Crystal  Symmetry  Method  Result
trigonal Ba2CrKMo2O9  #164  SCAN  conventional cell volume (Z = 1) 187.5 Å³
triclinic Ag3CuIn2  #1  PBEsol  conventional cell volume (6 atoms) 104.4 Å³
GeSiC2  P-6m2  PBE+D3(BJ)  conventional cell volume 59.67 Å³; number of formula units Z 1; volume per atom 14.92 Å³
r-boron monosulfide  -  rev-vdW-DF2  conventional cell volume (hexagonal axes, Z = 6) 163.8 Å³; volume per atom 13.65 Å³
Zn3C  R-3m  PET-OMat-S (machine-learned potential)  conventional cell volume (hexagonal axes) 175.1 Å³; number of atoms in the cell 12
A15 V3Ga  Pm-3n  PBE  conventional cell volume (Z = 2) 109.7 Å³; volume per atom 13.71 Å³
monoclinic BaRhSn  #12  r2SCAN  conventional cell volume (12 atoms) 342.4 Å³
WAu  Pm-3m  MACE-MPA-0 (machine-learned potential)  conventional cell volume 33.72 Å³; number of formula units Z 1; volume per atom 16.86 Å³
tetragonal InPPt5  #123  r2SCAN  conventional cell volume 110.3 Å³; number of atoms in the cell 7
tetragonal Al2BiP  #122  MS-PBEl  conventional cell volume (16 atoms) 414.2 Å³
TiTaCo6  P-6m2  SevenNet-l3i5 (machine-learned potential)  conventional cell volume (8 atoms) 95.00 Å³
Tl4Ta2S11  P-1  r2SCANh  conventional cell volume (34 atoms) 913.9 Å³; volume per atom 26.88 Å³